First-principles data

At the r2SCAN+rVV10 level, Mg2In2SeS4 in P-3m1 shows a lattice thermal conductivity in r2SCAN with dispersion forces at 300 K in the best direction of 9.0 W/(m K).